compound & space group & system & functional & remark & result \\
\hline
NiY$_2$Sb & Amm2, no. 38 & - & r2SCAN meta-GGA & - & ħω_p (intraband, unscreened) 2.80 eV; smallest principal Drude plasma energy ħω_p 2.03 eV; lowest plasmon energy 14.17 eV; total solar absorptance of an opaque surface 53 %; daylight transmittance of a 10 nm film 30 %; hyperbolic spectral bandwidth Δ(ħω) 0.00 eV \\
interface between Pt$_3$Be and a-Al$_2$O$_3$ & - & - & r2SCAN meta-GGA & a learned potential made the glass; this method failed a lab check: effective work function on HfO₂ & effective work function of the metal on the dielectric 5.212 eV \\
AlGa$_4$Pd$_3$Y$_2$ & P$\bar{4}$m2, no. 115 & - & r2SCAN meta-GGA & - & electric field gradient V$_{zz}$ at Y 4.81 ×10²¹ V/m²; EFG asymmetry parameter η at the Y site 0.03; electric field gradient V$_{zz}$ at Al -0.75 ×10²¹ V/m²; EFG asymmetry parameter η at the Al site 0.00; Al quadrupolar coupling constant C$_Q$ (absolute value) 2.66 MHz; max. NQR freq. (Al) 0.797 MHz \\
ScAuO$_2$ & P6$_3$/mmc, no. 194 & - & r2SCAN meta-GGA & - & minimum gold–oxygen bond distance d$_{min}$ 2.04 angstrom; minimum scandium–oxygen bond distance d$_{min}$ 2.12 angstrom \\
m-ZrO$_2$ & - & chlorine–yttrium defect pair (Cl$_\text{O}$–Y$_\text{Zr}$) & HSE06 hybrid DFT & - & E(0/-1) - E$_{VBM}$ 4.94 eV; E$_{CBM}$ - E(0/-1) 0.27 eV \\
CrRu3 & Imm2 & - & r2SCAN meta-GGA & - & partial DOS of Cr 3d states at E$_F$ per eV and Cr atom 0.80; partial DOS of Ru 4d states at E$_F$ per eV and Ru atom 0.70 \\
ZrTiV4 & I-4m2 & - & r2SCAN meta-GGA & - & Zr 4d electron count per atom (filled states) 3.2; occupied Zr 4d band center relative to the Fermi level -1.30 eV; Ti 3d electron count per atom (filled states) 2.8; occupied Ti 3d band center relative to the Fermi level -0.95 eV; V 3d electron count per atom (filled states) 4.0; occupied V 3d band center relative to the Fermi level -1.16 eV \\
Al$_7$Co$_2$Fe$_2$ & C2/m, no. 12 & - & r2SCAN meta-GGA & - & on-site magnetic moment m_Fe 2.00 μB; on-site magnetic moment m_Co 0.91 μB \\
TiHfO$_4$ (001) & C2/m, no. 12 & - & the study of adsorption in HSE06+D4 (starting from r2SCAN's structures) & - & E$_{ads}$ of H$_2$O (HSE06+D4) -0.78 eV; E$_{ads}$ of NH$_3$ (HSE06+D4) -1.09 eV; E$_{ads}$(H$_2$O) − E$_{ads}$(NH$_3$) (HSE06+D4) 0.31 eV \\
MgAg$_2$GeSe$_4$ & I$\bar{4}$2m, no. 121 & temperature: 900, bands: hse06, carriers: holes, doping: 19 & AMSET without the carriers' screening of phonons (r2SCAN's bands fitted to HSE06's, with spin-orbit coupling) & - & Seebeck coefficient calculated with AMSET at 900 K and a hole concentration of 10¹⁹ cm⁻³ 516 uV/K; peak thermoelectric power factor (PF) for holes calculated with AMSET at 900 K 12.1 μW/(cm K²); (S²σ)_max for hole doping along the highest-PF axis (AMSET, T = 900 K) 15.3 μW/(cm K²); AMSET p-type PF_best/PF_worst at 900 K and the optimal doping for the best axis 2.5; p-type zT_max at 900 K for an assumed κ$_{lat}$ 0.72 \\
cubic Ca2Sn & Fm-3m & - & r2SCAN + SOC & The undoped crystal's own electrons and holes change the coefficient by 10 μV/K or more up to 10¹⁸ per cm³ at 600 K and up to 10²⁰ at 900 K, and the second set's often at heavier doping and lower temperature too. Those values, of which some even have their sign reversed, hang on the gap, and on giving electrons and holes the same relaxation time. r2SCAN usually makes a gap too narrow. HSE06 gives these bands a gap of 0.93 eV & thermoelectric power of the undoped crystal at 600 K -531 uV/K; thermoelectric power of the undoped crystal at 900 K -376 uV/K \\
CeNa$_2$Rb$_3$F$_9$ & P$\bar{3}$m1, no. 164 & - & r2SCAN meta-GGA & - & minimum cerium–fluorine bond distance d$_{min}$ 2.16 angstrom; minimum sodium–fluorine bond distance d$_{min}$ 2.20 angstrom; minimum rubidium–fluorine bond distance d$_{min}$ 2.70 angstrom \\